Q: What does optPBE-vdW give for intermetallic Ta5Pd (Cmmm)?
A: The cell volume V (Z = 2) is 213.4 Å³.

Q: What does GGA-PBEsol give for the cadmium indium tin oxide CdIn2SnO6 (P-6m2)?
A: The cell volume V is 138.0 Å³, the number of atoms in the cell is 10 and the volume per atom is 13.80 Å³.

Q: What does PET-MAD-S 1.6 (machine-learned potential) give for SrRh2P2 (P3221)?
A: The cell volume V is 278.7 Å³ and the number of atoms in the cell is 15.

Q: What does GGA-PBEsol give for MoGe2 (molybdenum digermanide) (P6_222)?
A: The cell volume V (9 atoms) is 133.7 Å³.

Q: What does PET-OMat-S (machine-learned potential) give for intermetallic Ta2MoRh (P4/mmm)?
A: The cell volume V (4 atoms) is 66.11 Å³ and the volume per atom is 16.53 Å³.

Q: What does HSE give for the barium hafnium oxide Ba3Hf2O7 (I4/mmm)?
A: The cell volume V (Z = 2) is 379.2 Å³.

Task: estimate the r²SCAN result for intermetallic Sr4Pd3Sn (Pmm2).
Answer: cell volume V (Z = 1) 238.4 Å³ and volume per atom 29.81 Å³

Task: estimate the MACE-MPA-0 (machine-learned potential) result for PbSrSn2O6 (Fm-3m).
Answer: cell volume V (Z = 4) 556.2 Å³

Q: What does r²SCAN give for Lu2O2Se (lutetium oxyselenide) (I4/mmm)?
A: The cell volume V (10 atoms) is 165.7 Å³.

Task: estimate the r²SCAN result for Cu1 F2 Li1 Na1 O1 (P-1).
Answer: cell volume V 737.3 Å³, number of formula units Z 12 and volume per atom 10.24 Å³

Q: What does PET-OMat-S (machine-learned potential) give for the copper magnesium cadmium phosphide Cu3Mg2CdP4 (P-42m)?
A: The cell volume V (10 atoms) is 184.1 Å³.

Q: What does AM05 give for InN (indium(III) nitride)?
A: The cell volume V (4 atoms) is 62.22 Å³ and the volume per atom is 15.55 Å³.

Task: estimate the GGA-PBEsol result for ordered Sn0.25Ge0.75 (Imm2).
Answer: cell volume V 410.0 Å³ and number of atoms in the cell 16

Task: estimate the AM05 result for intermetallic Hf3Sn (Pm-3m).
Answer: cell volume V (4 atoms) 83.40 Å³

Q: What does HISS give for chalcopyrite AIS?
A: The cell volume V (Z = 4) is 391.6 Å³.

Task: estimate the r²SCAN result for intermetallic Y10Rh3Pd27 (I4).
Answer: cell volume V 2736 Å³, number of atoms in the cell 160 and volume per atom 17.10 Å³

Task: estimate the r²SCAN result for wolframite indium orthotantalate (P2/c).
Answer: cell volume V (Z = 2) 145.1 Å³ and volume per atom 12.09 Å³

Task: estimate the SevenNet-0 (machine-learned potential) result for Nb2VPd12 (I4/m).
Answer: cell volume V 463.9 Å³ and number of atoms in the cell 30

Task: estimate the r²SCAN result for the yttrium cobalt boride YCo2B6 (Immm).
Answer: cell volume V 157.9 Å³, number of atoms in the cell 18 and volume per atom 8.770 Å³

Task: estimate the PBE+D3(BJ) result for the niobium tungsten molybdenum sulfide NbW2MoS8 (Pmm2).
Answer: cell volume V 211.2 Å³, number of atoms in the cell 12 and volume per atom 17.60 Å³

Task: estimate the r²SCAN result for the titanium molybdenum cobalt silicide TiMo2Co2Si3 (Cmcm).
Answer: cell volume V (Z = 4) 415.4 Å³

Task: estimate the MACE-MPA-0+D3(BJ) (machine-learned potential) result for In2GaScN4 (P3m1).
Answer: cell volume V (8 atoms) 113.8 Å³

Q: What does MS2 give for AuGe2 (Fm-3m)?
A: The cell volume V is 237.1 Å³ and the number of formula units Z is 4.

Q: What does rev-vdW-DF2 give for As2 C1 Ge1 Se5 (P3m1)?
A: The cell volume V is 185.3 Å³ and the number of atoms in the cell is 9.